Computed values

When V2NiB2 (P4/mbm) is calculated with r²SCAN, the ρ_calc is 6.53 g/cm^3, the energy above the lowest-energy combination of other phases is 87 meV per atom, the cohesive energy per atom is 5.93 eV/atom and the electronic density of states at the Fermi level N(EF) is 0.71 per eV per atom. We ran LDA on Ta4NiC (P4/mcc) and found that its ρ_calc is 16.14 g/cm^3 and its electronic density of states at the Fermi level N(EF) is 0.64 per eV per atom. We ran r²SCAN on U2As (Pnma) and found that its ρ_calc is 14.43 g/cm^3, its energy above the lowest-energy combination of other phases is 299 meV per atom, its cohesive energy per atom is 5.10 eV/atom and its electronic density of states at the Fermi level N(EF) is 1.26 per eV per atom. We ran r2SCAN+U on MnFeO2 (P-4m2) and found that its ρ_calc is 4.70 g/cm^3 and its energy above the lowest-energy combination of other phases is 52 meV per atom. When LaIrSi (P2_13) is calculated with r²SCAN, the ρ_calc is 9.05 g/cm^3, the energy above the lowest-energy combination of other phases is -73 meV per atom, the cohesive energy per atom is 6.34 eV/atom and the electronic density of states at the Fermi level N(EF) is 0.31 per eV per atom. When CsYF3 (Pm-3m) (treated as non-magnetic) is calculated with r²SCAN, the ρ_calc is 4.75 g/cm^3, the cohesive energy per atom is 4.73 eV/atom and the electronic density of states at the Fermi level N(EF) is 0.87 per eV per atom. We ran r²SCAN on CsMgF3 (P6_3/mmc) and found that its ρ_calc is 4.01 g/cm^3, its energy above the lowest-energy combination of other phases is 23 meV per atom and its cohesive energy per atom is 4.49 eV/atom. When K3MnThCl9 (R-3) is calculated with r2SCAN+U+rVV10, the ρ_calc is 2.98 g/cm^3 and the energy above the lowest-energy combination of other phases is 36 meV per atom.